MACE-MPA-0+D3(BJ) (machine-learned potential) predicts that monoclinic ordered Hf₀.₅Zr₀.₅S₂ (P2/m) has a conventional cell volume of 130.7 Å³ and a number of atoms in the cell of 6.
r2SCAN meta-GGA gives hexagonal Mn₃Ir (P6₃/mmc) a unit cell volume of 113.0 Å³ and a number of atoms in the cell of 8.
GGA-PBEsol gives rocksalt hafnium nitride (Fm3̄m) a conventional cell volume of 90.93 Å³ and a number of atoms in the cell of 8.
rev-vdW-DF2 gives 2H-molybdenum disulphide a unit cell volume of 107.5 Å³, a number of atoms in the cell of 6 and a volume per atom of 17.92 Å³.
r2SCAN+rVV10 predicts that Ti2N2ClBr (Pmm2) has a volume of the unit cell of 104.4 Å³ and a number of atoms in the cell of 6.
MACE-MPA-0+D3(BJ) (machine-learned potential) predicts that YScAl2N4 (R-3m) has a unit cell volume (hexagonal axes) of 250.4 Å³ and a number of atoms in the cell of 24.
r2SCAN meta-GGA predicts that monoclinic KLaPdO₃ (C2/m) has a unit-cell volume of 384.2 Å³ and a number of atoms in the cell of 24.
r2SCAN meta-GGA predicts that Tl2HgS2 (C2/m) has a volume of the unit cell (Z = 2) of 301.6 Å³.